Simulation summary

Formula; Space group; Functional; Calculated Eg^dir [eV]; Calculated band gap with SOC [eV]; Calculated lowest direct energy gap with spin–orbit effects [eV]
tetragonal KSn₂Cl₅; I4/mcm, tetragonal; HSE; 3.84; 3.68; 3.77